Calculated properties

Task: estimate the DFT (r2SCAN) result for L12 Pt3Sc (Pm-3m).
Answer: electron phonon coupling lambda 0.33, three lowest branches share of lambda 45 %, superconducting temperature 0.00 K, superconducting temperature anisotropic 0.00 K, Sommerfeld coefficient with phonon enhancement 9.4 mJ/(K² mol of formula units) and states of both spins at Fermi level 0.75 per eV per atom

Task: estimate the DFT (PBEsol) result for IrRh3 (P6_3/mmc).
Answer: volume 13.7 Å³/atom